Simulation summary

r2SCAN run on Tm₃Ni₇B₂ in P6₃/mmc finished: cell volume V = 303.8 Å³, number of formula units Z = 2, volume per atom = 12.66 Å³
MACE-MPA-0 (machine-learned potential) run on AgHfNbO₅ in C2/c finished: unit cell volume = 518.1 Å³, number of atoms in the cell = 32
r2SCAN+rVV10 run on corundum-type diindium trioxide in R3̄c finished: conventional cell volume (hexagonal axes) = 379.2 Å³, number of formula units Z = 6
HSE06 run on Mg₅ZnSSe₅ in R3 finished: unit cell volume (hexagonal axes, Z = 3) = 904.0 Å³
r2SCAN run on BSiAsN4 in R3 finished: volume of the conventional unit cell (hexagonal axes, Z = 3) = 270.8 Å³
r2SCAN run on Ba2SrAl6Si2O16 in C2 finished: unit cell volume = 786.8 Å³, number of formula units Z = 2
r2SCAN run on Zn₂Ge₂As₃P in C2 finished: unit cell volume = 349.3 Å³, number of formula units Z = 2
r2SCAN run on Fr₄Pb₃F₁₀ in I4/mmm finished: cell volume = 817.0 Å³, number of formula units Z = 2
rMS-RPBEl run on SrAl₆ in P4/mmm finished: volume of the conventional unit cell (7 atoms) = 157.4 Å³
LDA run on Hf₂GeS₄Se₂ in Cm finished: conventional cell volume (18 atoms) = 393.0 Å³
MACE-MPA-0 (machine-learned potential) run on AgCuNiSn in Pmn21 finished: volume of the conventional unit cell = 123.1 Å³, number of atoms in the cell = 8
MACE-MPA-0 (machine-learned potential) run on SnGeSi₂O₈ in C2 finished: unit cell volume = 402.1 Å³, number of atoms in the cell = 24, volume per atom = 16.75 Å³
r2SCAN run on AgVN₂ in I4̄2d finished: unit-cell volume (Z = 4) = 205.8 Å³, volume per atom = 12.86 Å³
r2SCAN run on Ni₁₆Ge₁₅Te in Pm finished: conventional cell volume (Z = 1) = 445.8 Å³
Tersoff (force field) run on Si₅Ge₇ in Cm finished: unit-cell volume (24 atoms) = 515.8 Å³
LDA+U run on K2AgFeF6 in Fm-3m (remark: not the ground state) finished: unit-cell volume = 582.5 Å³, number of formula units Z = 4